Computed values

crystal & space group & method & result \\
\hline
CaY2TiP4 & P2/m & GGA-PBEsol & unit cell volume 161.7 Å³; number of formula units Z 1; volume per atom 20.21 Å³ \\
YBr & P-3m1 & r²SCAN+D3(BJ) & volume of the conventional unit cell 122.3 Å³; number of formula units Z 2; volume per atom 30.58 Å³ \\
Cs3RbAu2HCl & Pm & GGA-PBEsol & unit cell volume (8 atoms) 317.9 Å³ \\
WTiO4 & P21/c & GGA-PBEsol & unit cell volume 129.7 Å³; number of atoms in the cell 12 \\
K2In2PbSn & P4mm & BLYP & unit cell volume (6 atoms) 231.3 Å³ \\
ScGeSe & P4/nmm & r²SCAN & unit-cell volume 117.7 Å³; number of atoms in the cell 6 \\
WB4 & P63/mmc & revPBE+D3 & unit cell volume (Z = 2) 80.40 Å³; volume per atom 8.040 Å³ \\
Pt2Al3 & P-3m1 & CHGNet 0.3.0 (machine-learned potential) & unit cell volume 81.52 Å³; number of atoms in the cell 5 \\